DFT results

Fe₄Rh₃Ir (space group Pmmm)
functional: r2SCAN + spin-orbit coupling
spin magnetisation: 1.92 T

Ni5PdPt6 (space group Immm)
functional: r2SCAN + spin-orbit coupling
spin magnetisation: 0.51 T

ThMn12-type ZrFe12 (space group I4/mmm)
functional: r2SCAN + spin-orbit coupling
spin magnetisation: 2.10 T

LiMnInF₆ (space group P4₂nm)
functional: r2SCAN + spin-orbit coupling
spin magnetisation: 0.52 T

YCu₃O₂(SeO₃)₂Cl (space group Pmmn)
functional: r2SCAN + spin-orbit coupling
spin magnetisation: 0.17 T

Sr₂CoRhIn₄ (space group Amm2)
functional: r2SCAN + spin-orbit coupling
spin magnetisation: 0.08 T

GdMg₂MnH₈ (space group P3̄m1)
functional: r2SCAN + spin-orbit coupling
spin magnetisation: 0.79 T

cubic Ni₄N
functional: r2SCAN + spin-orbit coupling
spin magnetisation: 0.18 T

MgFeRhPt (space group F4̄3m)
functional: r2SCAN + spin-orbit coupling
spin magnetisation: 0.89 T

HfFe₄B (space group P6/mmm)
functional: r2SCAN + spin-orbit coupling
spin magnetisation: 1.29 T

Rb₂KNiF₆ (space group I4/mmm)
functional: r2SCAN + spin-orbit coupling
spin magnetisation: 0.07 T

Y₂CrNiSi₂C (space group Cm)
functional: r2SCAN + spin-orbit coupling
spin magnetisation: 0.15 T